Calculated properties

With DFT (r2SCAN), we obtain for MoCoRh2 (Cmcm) a nearest neighbours (Mo–Rh) of 2.59 Å and a nearest neighbours (Co–Rh) of 2.62 Å. With TASK, we obtain for Hf2In5 (P4/mbm) a density of states within about 0.4 eV of the Fermi level of 0.433 states/eV per atom. Calculations on monoclinic Mg3Pd2Si (C2/m) with DFT (r2SCAN) yield an elastic constant (C46) of -5.1 GPa. With rVV10, we obtain for C10H24P2O4 (C2/m) (+1% uniaxial strain along [001]) a longest distance from O to its first shell of neighbours of 1.270 Å and a mean transverse strain of -0.379 %. Calculations on monoclinic KSbSiS4 (P21/c) with r2SCAN+rVV10 yield an energy above hull of 0.0 meV/atom, a cohesive energy of 3.84 eV/atom, a density of 2.95 g/cm³ and a formation energy with spin-orbit coupling of -0.862 eV/atom. Calculations on MgCdHgTe3 (Cm) with DFT-LDA yield a hole mass (harmonic mean over directions) of 0.154 m_e. Calculations on tetragonal CuFeBi (P4/nmm) with PET-OMat-S (machine-learned potential) yield a volume of 17.8 Å³ per atom. Calculations on a PdAs2(111) [Pa-3]/SrF2(111) [Fm-3m] stack with r2SCAN+rVV10 (remark: this method failed a lab check: work of separation) yield a work of separation of 0.56 J/m². With a learned potential, we obtain for a-Ga7Ge21Te29.5S42.5 a density of 3.938 g/cm³, a number density of 33.206 atoms/nm³ and a mean coordination of 2.639. With DFT (r2SCAN), we obtain for Ti2MnCoRh2Al2 (P-4m2) a bulk modulus of 148 GPa. Calculations on monoclinic YIn3S6 (P21/m) (for T = 600 K) with DFT (r2SCAN) yield a lattice thermal conductivity (a) of 0.94 W/(m K), a lattice thermal conductivity (b) of 1.1 W/(m K) and a lattice thermal conductivity (c) of 0.66 W/(m K). Calculations on monoclinic Y4Cu2S (C2/m) with DFT (r2SCAN) yield an elastic constant (C46) of 8.2 GPa. With r2SCAN+U+rVV10, we obtain for trigonal CsPbCrCl6 (P312) an electrons per atom (filled shells, Cs 5p) of 6.0, a band centre from the valence band top (filled shells, Cs 5p) of -6.56 eV, an electrons per atom (filled shells, Pb 6s) of 2.0, a band centre from the valence band top (filled shells, Pb 6s) of -5.78 eV, an electrons per atom (filled shells, Pb 6p) of 1.2 and an electrons per atom (filled shells, Cr 3d) of 4.4. With r2SCAN+rVV10, we obtain for tetragonal Ba2Hg (I4/mmm) an absorption of a small sphere in water (400 to 700 nm) of 40 μm²/μm³ and an absorption of a small sphere in water (700 to 1350 nm) of 7.6 μm²/μm³. Calculations on orthorhombic SrCaHf2O6 (Imm2) with DFT (r2SCAN) yield an electron effective mass of 0.67 electron masses. With DFT (PBEsol), we obtain for FeIr2Cd3 (P4/mmm) (remark: not the ground state) a lowest optical phonon at the zone centre (negative if imaginary) of 79.47 cm⁻¹.